{"compound": "Cu2HgSiS4", "space_group": "Pmn21", "method": "r2SCAN meta-GGA", "rms displacement of Hg along one axis at 0 K [pm]": 4.3, "rms displacement of Hg along one axis at 300 K [pm]": 14.0}
{"compound": "GaAlN2", "space_group": "Pmc21", "method": "r2SCAN meta-GGA", "rms displacement of N along one axis at 0 K [pm]": 4.8, "rms displacement of N along one axis at 300 K [pm]": 5.9, "rms displacement of Al along one axis at 0 K [pm]": 4.2, "rms displacement of Al along one axis at 300 K [pm]": 5.6, "rms displacement of Ga along one axis at 0 K [pm]": 3.5, "rms displacement of Ga along one axis at 300 K [pm]": 5.6}